Simulation summary

We ran r2SCAN+rVV10 on Sr₂CN₂F₂ (space group P-3m1) and found that its volume of the unit cell (Z = 1) is 116.1 Å³ and its volume per atom is 16.59 Å³.

We ran RPBE on RuNiSi₄ (space group P4/mmm) and found that its volume of the unit cell (Z = 1) is 86.90 Å³ and its volume per atom is 14.48 Å³.

When LaRh2Cu2B (space group Cmm2) is calculated with DFT (r2SCAN), the volume of the unit cell is 359.3 Å³, the number of formula units Z is 4 and the volume per atom is 14.97 Å³.

When Lu₆TeO₁₂ (space group R-3) is calculated with hybrid DFT (HSE06), the volume of the unit cell (hexagonal axes) is 743.0 Å³ and the number of atoms in the cell is 57.

When Cu₂ZrSc (space group P4mm) is calculated with DFT (LDA), the volume of the unit cell (Z = 1) is 64.49 Å³.

When Ga₅CoY (space group P4/mmm) is calculated with DFT-PBE, the volume of the unit cell is 122.2 Å³ and the number of formula units Z is 1.

When InAl3Sb2P2 (space group P3m1) is calculated with DFT (LDA), the volume of the unit cell is 201.9 Å³ and the number of formula units Z is 1.

When Pb₂GeSn (space group P3m1) is calculated with PET-OMat-S (machine-learned potential), the volume of the unit cell is 141.2 Å³ and the number of formula units Z is 1.

When PtPb3SeTe3 (space group R3m) is calculated with DFT-PBEsol, the volume of the unit cell (hexagonal axes, Z = 3) is 682.6 Å³.

When CoZnOTe (space group P3m1) is calculated with CHGNet 0.3.0 (machine-learned potential), the volume of the unit cell (Z = 1) is 74.08 Å³ and the volume per atom is 18.52 Å³.

We ran r2SCAN+rVV10 on Ta₄Cd₃Mg₅O₁₈ (space group P3) and found that its volume of the unit cell is 345.0 Å³ and its number of formula units Z is 1.

When Cu2MnGeSe4 (space group I-42m) is calculated with hybrid DFT (HSE06), the volume of the unit cell is 364.2 Å³ and the number of atoms in the cell is 16.

We ran DFT-PBE on Sn₂PbSrO₆ (space group P4/mmm) and found that its volume of the unit cell (Z = 1) is 142.8 Å³.

When Na₃P₄ (space group R-3c) is calculated with DFT (r2SCAN), the volume of the unit cell (hexagonal axes, Z = 12) is 1966 Å³.

We ran DFT (r2SCAN) on ordered Sc₀.₅Al₁.₅YN₃ (space group P3m1) and found that its volume of the unit cell (12 atoms) is 162.2 Å³.

When Ga₃NiLa (space group I-4m2) is calculated with hybrid DFT (HSE06), the volume of the unit cell is 187.1 Å³, the number of atoms in the cell is 10 and the volume per atom is 18.71 Å³.

When PtLaH (space group Cmcm) is calculated with r2SCAN+rVV10, the volume of the unit cell (Z = 4) is 209.0 Å³.

We ran DFT (r2SCAN) on Ag₂GeS₃ (space group Cm) and found that its volume of the unit cell (12 atoms) is 266.3 Å³ and its volume per atom is 22.19 Å³.

When NbWIr6 (space group P-6m2) is calculated with DFT (r2SCAN), the volume of the unit cell (Z = 1) is 117.0 Å³ and the volume per atom is 14.62 Å³.

When VHgO₃ (space group P-1) is calculated with r2SCAN+rVV10, the volume of the unit cell is 137.0 Å³ and the number of formula units Z is 2.

When TaO₂H (space group R3m) is calculated with HSE06+D3, the volume of the unit cell (hexagonal axes, Z = 3) is 118.3 Å³.

When AlGaNP (space group P222₁) is calculated with DFT (LDA), the volume of the unit cell (Z = 2) is 118.2 Å³.

We ran r2SCAN+rVV10 on InDyTe₂ (space group R-3m) and found that its volume of the unit cell (hexagonal axes, Z = 3) is 396.4 Å³ and its volume per atom is 33.03 Å³.

We ran r2SCAN+U on CaNi2Cl6 (space group Fddd) and found that its volume of the unit cell (72 atoms) is 1613 Å³ and its volume per atom is 22.40 Å³.